DFT results

Formula	Space group	Functional	Resistivity rise at 300 K [% per K]	Resistivity at 77 K [μΩ cm]	Resistivity of 8nm wire along best of three axes at 300 K [μΩ cm]	Current weighted mean free path at 300 K [nm]	Drude lifetime at 300 K [fs]	Electronic thermal conductivity by Wiedemann Franz at 300 K [W/(m K)]
Cu6GeZn	P-6m2, no. 187	r2SCAN	0.36	1.2	12	14	14	100
CuSb2Sm	P4/nmm, no. 129	r2SCAN	0.35	4.2	36	9.5	8.9	34